DFT results

trigonal RbInO2 [P3121] by r2SCAN+rVV10 -> magnetic moment per atom 0.0 μ_B/atom
K2Se3 [Cmc21] by r2SCAN with spin–orbit coupling (remark: The undoped crystal's own electrons and holes change the coefficient by 10 μV/K or more up to 10¹⁹ per cm³ at 900 K, and the second set's often at heavier doping and lower temperature too. Those values, of which some even have their sign reversed, hang on the gap, and on giving electrons and holes the same relaxation time. r2SCAN usually makes a gap too narrow. HSE06 gives these bands a gap of 1.49 eV) -> σ/τ (undoped, 600 K) 0.0014 ×10¹⁸ per Ω m s, σ/τ (undoped, 900 K) 0.052 ×10¹⁸ per Ω m s
V4Mn3Ru [Pmmm] by r²SCAN -> single-crystal elastic constant C11 252 GPa, single-crystal elastic constant C12 55.4 GPa, single-crystal elastic constant C13 51.6 GPa, single-crystal elastic constant C22 227 GPa, single-crystal elastic constant C23 45.6 GPa, single-crystal elastic constant C33 225 GPa
Cr2Ni5Rh5 [C2/m] by r²SCAN -> distance between the nearest chromium and rhodium atoms 2.52 Å, distance between the nearest chromium and nickel atoms 2.56 Å, dNN(Ni–Ni) 2.58 Å, distance between the nearest nickel and rhodium atoms 2.58 Å
Os(0001) on La2SiO5(100) (X1 oxyorthosilicate structure) by r2SCAN+rVV10 with HSE06 band edges -> Schottky barrier Φn 3.13 eV
defect chalcopyrite CdGa2Te4, holes by HSE06 with spin–orbit coupling -> Seebeck coefficient at 900 K and a carrier concentration of 1e+18 cm⁻³ 632 μV/K, Seebeck coefficient at 900 K and a carrier concentration of 1e+19 cm⁻³ 435 μV/K, Seebeck coefficient at 900 K and a carrier concentration of 1e+20 cm⁻³ 250 μV/K, Seebeck coefficient at 900 K and a carrier concentration of 1e+21 cm⁻³ 101 μV/K
InP1−xNx (x = 0.067) [P63mc], random alloy by r2SCAN+rVV10 -> ΔE_mix 26.0 meV/atom, regular solution parameter Ω 0.835 eV per shared site, ρ_calc 4.87 g cm⁻³, V/V_Vegard − 1 -0.2 %
hexagonal Lu6MnAs2 [P-62m] by PBEsol -> ΔEf -0.6 eV atom⁻¹